{"formula": "ordered SrAuAs0.5P0.5", "sg": "Amm2, no. 38", "xc": "DFT-PBEsol", "energy relative to the composition-weighted average of SrAuP and SrAuAs in their Cmc21 forms [meV atom⁻¹]": 1.491}